{"compound": "Fe6ZnSi", "space_group": "P-6m2", "method": "PBEsol", "remark": "another spin order may be lower", "magnetic moment [μB/formula unit]": 12.12}
{"compound": "CuCrGeS4", "space_group": "Imma", "method": "r2SCAN", "net magnetic moment [μB per formula unit]": 0.00}
{"compound": "BaSiS3", "space_group": "P-1", "method": "r2SCAN", "magnetic moment [μB per formula unit]": 0.00}
{"compound": "potassium tungsten sulfide K2WS4", "space_group": "Pnma", "method": "r²SCAN+rVV10", "total spin moment [μB/formula unit]": 0.00}